Simulation summary

Within r2SCAN meta-GGA, Sr5Sn2Ge (I4/mmm, tetragonal) (remark: the magnetic order is undecided) is found to have a maximum local moment m_max of 0.16 Bohr magnetons, a saturation magnetization of 0.01 T, a modulus of the electron spin polarization P(EF) of 8 % and an energy by which FM order is favored over the best competing order of 0.0 meV per magnetic atom. Within r2SCAN+rVV10, GdHI2 (P63/mmc, hexagonal) is found to have a maximum local moment m_max of 6.89 Bohr magnetons, a saturation magnetization of 0.00 T and an energy by which FM order is favored over the best competing order of -2 meV per magnetic atom. Within r2SCAN meta-GGA, Co2NiCu6 (P-3m1, trigonal) (remark: the magnetic order is undecided) is found to have a maximum local moment m_max of 1.96 Bohr magnetons, a saturation magnetization of 0.00 T, a modulus of the electron spin polarization P(EF) of 0.00 % and an energy by which FM order is favored over the best competing order of -1 meV per magnetic atom. Ti3Cr2Mn3C3 (P4/mmm, tetragonal) was studied in DFT (PBEsol) (remark: the magnetic order is undecided), where its maximum local moment m_max equals 1.89 Bohr magnetons, its saturation magnetization equals 0.15 T and its modulus of the electron spin polarization P(EF) equals 3 %. Within r2SCAN meta-GGA, MnPt7Ge2 (I4/mmm, tetragonal) is found to have a maximum local moment m_max of 4.17 Bohr magnetons, a saturation magnetization of 0.00 T, a modulus of the electron spin polarization P(EF) of 0.00 % and an energy by which FM order is favored over the best competing order of -9 meV per magnetic atom. Pd15B2 (P3, trigonal) was studied in r2SCAN meta-GGA (remark: the magnetic order is undecided), where its maximum local moment m_max equals 0.32 Bohr magnetons, its saturation magnetization equals 0.09 T, its modulus of the electron spin polarization P(EF) equals 53 % and its energy by which FM order is favored over the best competing order equals 0.0 meV per magnetic atom. Within r2SCAN+rVV10, Ni8Zn (P-1, triclinic) is found to have a maximum local moment m_max of 0.72 Bohr magnetons, a saturation magnetization of 0.61 T, a modulus of the electron spin polarization P(EF) of 70 % and an energy by which FM order is favored over the best competing order of 27 meV per magnetic atom. KMoO3 (Pm-3m) was studied in r2SCAN+rVV10 (remark: the magnetic order is undecided), where its maximum local moment m_max equals 0.07 Bohr magnetons, its saturation magnetization equals 0.03 T, its modulus of the electron spin polarization P(EF) equals 3 % and its energy by which FM order is favored over the best competing order equals 0.0 meV per magnetic atom. MnHfTi4N5 (P4/nmm) was studied in DFT (PBEsol) (remark: the magnetic order is undecided), where its maximum local moment m_max equals 0.22 Bohr magnetons, its saturation magnetization equals 0.02 T, its modulus of the electron spin polarization P(EF) equals 1 % and its energy by which FM order is favored over the best competing order equals 1 meV per magnetic atom. GdIrAl2 (Cmcm) was studied in r2SCAN meta-GGA, where its maximum local moment m_max equals 7.12 Bohr magnetons, its saturation magnetization equals 1.14 T, its modulus of the electron spin polarization P(EF) equals 16 % and its energy by which FM order is favored over the best competing order equals 22 meV per magnetic atom. Sr3Mn2O6 (I4/mmm, tetragonal) was studied in r2SCAN meta-GGA, where its maximum local moment m_max equals 2.96 Bohr magnetons, its saturation magnetization equals 0.00 T and its energy by which FM order is favored over the best competing order equals -73 meV per magnetic atom. CoGaAl (I4/mmm, tetragonal) was studied in r2SCAN meta-GGA, where its maximum local moment m_max equals 0.73 Bohr magnetons and its energy by which FM order is favored over the best competing order equals -14 meV per magnetic atom.